First-principles data

Crystal & Symmetry & Functional & Workfunction [eV] \\
\hline
Co2 Si1 Zn1(1 1 0) & P4/mmm & r2SCAN & 4.64 \\